Calculated properties

According to r²SCAN, AgCuF₃ (space group #74) has a Cu magnetic moment of 0.77 μB.